Computed values

DFT (PBE) run on B2AlN3 [I-4m2, no. 119] finished: unit cell volume (Z = 2) = 88.95 Å³
PBE+D3 run on zinc-blende magnesium telluride finished: unit cell volume = 271.1 Å³, number of formula units Z = 4
MACE-MPA-0 (machine-learned potential) run on NiCu5Sn2 [Amm2, no. 38] finished: unit cell volume = 226.8 Å³, number of atoms in the cell = 16
r2SCAN meta-GGA run on MnPt [P4/mmm] finished: unit cell volume = 29.54 Å³, number of atoms in the cell = 2, volume per atom = 14.77 Å³
vdW-DF-cx run on Rb2Sn3Te5 [C2/m, no. 12] finished: unit cell volume (20 atoms) = 773.8 Å³
r2SCAN meta-GGA run on Ti2TaSn [Cmcm] finished: unit cell volume = 286.2 Å³, number of atoms in the cell = 16
MACE-MPA-0 (machine-learned potential) run on InGaAl2As2Sb2 [P2] finished: unit cell volume (8 atoms) = 224.2 Å³, volume per atom = 28.03 Å³
r2SCAN meta-GGA run on YPdGe [Imm2, no. 44] finished: unit cell volume = 234.4 Å³, number of formula units Z = 4